Within r²SCAN, Sc6SnSi2Se3 (No. 12) is found to have a theoretical band-gap energy (incl. SOC) of 0.00 eV.
Within HSE06, a random alloy of ZnSi0.5Ge0.5N2 (Pna21) is found to have a theoretical band-gap energy (incl. SOC) of 4.10 eV and a theoretical bowing constant of the band gap of 0.43 eV.
Within r2SCANh, PdGe15O32 (No. 5) is found to have a theoretical band-gap energy (incl. SOC) of 3.34 eV, a theoretical density of 6.49 g/cm^3 and an energy above the convex hull of competing phases of 41 meV atom⁻¹.
CrIr5 (No. 189) was studied in r²SCAN, where its theoretical band-gap energy (incl. SOC) equals 0.00 eV.
Within r²SCAN, Ru5Ir (Cm) is found to have a theoretical band-gap energy (incl. SOC) of 0.00 eV.
Pb4HfTi3O12 (No. 107) was studied in HSE06, where its theoretical band-gap energy (incl. SOC) equals 3.25 eV, its theoretical density equals 8.20 g/cm^3 and its energy above the convex hull of competing phases equals 23 meV atom⁻¹.
Within r²SCAN, SrZnSbH (P4/nmm) is found to have a theoretical band-gap energy (incl. SOC) of 0.00 eV.
CoPt2O6 (No. 162) was studied in r2SCAN+U, where its theoretical band-gap energy (incl. SOC) equals 0.00 eV.